Simulation summary

* TlCuHgSe2 (space group P2/c): r2SCAN+rVV10 avg. Bader vol. (Tl) 30.3 Å^3, avg. Bader vol. (Cu) 17.4 Å^3, avg. Bader vol. (Hg) 24.2 Å^3, avg. Bader vol. (Se) 29.7 Å^3
* C₁₀H₁₁F₄N₃O₆ (space group No. 5): r2SCAN+rVV10 avg. Bader vol. (C) 6.4 Å^3, avg. Bader vol. (H) 3.5 Å^3, avg. Bader vol. (O) 16.4 Å^3, avg. Bader vol. (N) 13.8 Å^3, avg. Bader vol. (F) 14.3 Å^3
* TaV₂Ru₃ (space group No. 123): r2SCAN avg. Bader vol. (Ta) 14.8 Å^3, avg. Bader vol. (V) 8.9 Å^3, avg. Bader vol. (Ru) 17.5 Å^3
* MgGaON (space group No. 29): r2SCAN avg. Bader vol. (Mg) 5.1 Å^3, avg. Bader vol. (Ga) 9.3 Å^3, avg. Bader vol. (O) 16.9 Å^3, avg. Bader vol. (N) 15.5 Å^3
* RbNpSn2Br8 (space group P2/m): r2SCAN+U avg. Bader vol. (Rb) 28.4 Å^3, avg. Bader vol. (Np) 22.5 Å^3, avg. Bader vol. (Sn) 25.2 Å^3, avg. Bader vol. (Br) 42.5 Å^3
* La2Mg2Sn3 (space group C2/m): r2SCAN avg. Bader vol. (La) 25.9 Å^3, avg. Bader vol. (Mg) 8.5 Å^3, avg. Bader vol. (Sn) 47.6 Å^3
* Ba₇PdAg₄ (space group No. 8): r2SCAN avg. Bader vol. (Ba) 37.1 Å^3, avg. Bader vol. (Pd) 44.0 Å^3, avg. Bader vol. (Ag) 50.8 Å^3
* C₄H₄ILiO₅ (space group No. 14): r2SCAN+rVV10 avg. Bader vol. (Li) 3.1 Å^3, avg. Bader vol. (H) 2.8 Å^3, avg. Bader vol. (C) 8.0 Å^3, avg. Bader vol. (O) 18.0 Å^3, avg. Bader vol. (I) 43.8 Å^3
* Hf (space group No. 194): r2SCAN avg. Bader vol. (Hf) 22.4 Å^3
* Co₇Zn (space group No. 225): r2SCAN avg. Bader vol. (Co) 11.2 Å^3, avg. Bader vol. (Zn) 10.9 Å^3
* Rb₃KTl₂I₆ (space group No. 12): r2SCAN+rVV10 avg. Bader vol. (Rb) 30.4 Å^3, avg. Bader vol. (K) 23.1 Å^3, avg. Bader vol. (Tl) 34.7 Å^3, avg. Bader vol. (I) 59.7 Å^3
* LaFeGeN (space group No. 129): r2SCAN avg. Bader vol. (La) 19.8 Å^3, avg. Bader vol. (Fe) 13.6 Å^3, avg. Bader vol. (Ge) 17.4 Å^3, avg. Bader vol. (N) 14.9 Å^3
* Sr₂Cu₃Sn₅ (space group No. 72): r2SCAN avg. Bader vol. (Sr) 20.0 Å^3, avg. Bader vol. (Cu) 18.6 Å^3, avg. Bader vol. (Sn) 28.2 Å^3
* C₁₈H₁₃BrSe (space group No. 2): r2SCAN+rVV10 avg. Bader vol. (C) 10.6 Å^3, avg. Bader vol. (H) 6.6 Å^3, avg. Bader vol. (Se) 28.7 Å^3, avg. Bader vol. (Br) 32.9 Å^3
* Y₂CoCu₃Ga₄ (space group No. 115): r2SCAN avg. Bader vol. (Y) 15.8 Å^3, avg. Bader vol. (Co) 15.7 Å^3, avg. Bader vol. (Cu) 16.6 Å^3, avg. Bader vol. (Ga) 17.5 Å^3
* Hf2Ni2Sn (space group Cmmm): r2SCAN avg. Bader vol. (Hf) 14.6 Å^3, avg. Bader vol. (Ni) 15.4 Å^3, avg. Bader vol. (Sn) 25.8 Å^3
* LaSc₅Ru₆ (space group No. 71): r2SCAN avg. Bader vol. (La) 18.3 Å^3, avg. Bader vol. (Sc) 10.2 Å^3, avg. Bader vol. (Ru) 22.5 Å^3
* C₂₂H₁₀N₈PtS₈ (space group No. 2): r2SCAN+rVV10 avg. Bader vol. (Pt) 20.9 Å^3, avg. Bader vol. (C) 10.0 Å^3, avg. Bader vol. (N) 18.6 Å^3, avg. Bader vol. (H) 7.3 Å^3, avg. Bader vol. (S) 22.4 Å^3
* PrMn₂Si₂ (space group No. 139): r2SCAN avg. Bader vol. (Pr) 20.1 Å^3, avg. Bader vol. (Mn) 14.0 Å^3, avg. Bader vol. (Si) 21.1 Å^3
* Rb3CeAc2Se6 (space group C2/m): r2SCAN+rVV10 avg. Bader vol. (Rb) 29.5 Å^3, avg. Bader vol. (Ce) 21.9 Å^3, avg. Bader vol. (Ac) 26.2 Å^3, avg. Bader vol. (Se) 42.7 Å^3
* Bi₃TeS₂ (space group No. 164): r2SCAN+rVV10 avg. Bader vol. (Bi) 28.1 Å^3, avg. Bader vol. (Te) 38.9 Å^3, avg. Bader vol. (S) 28.6 Å^3
* Rb2U3IrO12 (space group R-3m): r2SCAN avg. Bader vol. (Rb) 31.8 Å^3, avg. Bader vol. (U) 14.4 Å^3, avg. Bader vol. (Ir) 11.9 Å^3, avg. Bader vol. (O) 16.5 Å^3